Simulation summary

Calculations on Ag2Al2TeS3 (C2) with MACE-MPA-0 (machine-learned potential) yield a lowest zone-center optical phonon frequency (negative if imaginary) of 31.40 cm⁻¹.
Calculations on ZrNiGa (#189) with PBEsol yield a mass per unit volume of 7.97 g/cm³ and a DOS(E_F) of 0.33 per eV per atom.
Calculations on Au2ScRuO6 (#5) with r2SCAN yield a mean atomic volume of 13 A^3/atom.
With HSE06, we obtain for vacancy-mediated Ga diffusion on the Zn sublattice in ZnTe (q=-1) (remark: this method missed its lab check) a three-dimensional diffusion barrier of 1.69 eV.
Calculations on hcp Cd with r2SCAN yield an intensity reflection coefficient at 450 nm of 86 %, an intensity reflection coefficient at 550 nm of 84 %, an intensity reflection coefficient at 633 nm of 77 % and an intensity reflection coefficient at 650 nm of 74 %.
Calculations on MnB2 (Pmmn) with r2SCAN yield a B–B nearest-neighbor distance of 1.76 Å and a closest Mn–B contact distance of 2.11 Å.
With r2SCAN, we obtain for Y2MgSe3 (I4/mmm) an elastic constant C11 of 142 GPa, an elastic constant C12 of 66.7 GPa, an elastic constant C13 of 32.0 GPa, an elastic constant C33 of 146 GPa, an elastic constant C44 of 33.0 GPa and an elastic constant C66 of 84.1 GPa.
Calculations on LiLuCu2As2 (P-3m1) with r2SCAN yield a density of states at the Fermi energy of 0.044 per eV per atom.